Crystal; Space group; Method; Remark; Result; experimental value
tetragonal Fe2GeSi; P4/mmm; r2SCAN meta-GGA; -; net magnetic moment μ 0.00 Bohr magnetons per atom; FeSi0.5Ge0.5 (alloy, P213): saturation moment per atom = 0.1 μB (polycrystal, spontaneous moment)
Pt(001)/β-silicon nitride-type Si3N4(0001); -; r²SCAN+rVV10; this method failed its lab check; "interfacial cleavage energy 2.32 J/m²; work of adhesion (capped at twice the metal surface energy) 2.32 J/m²; contact angle 94 °"; -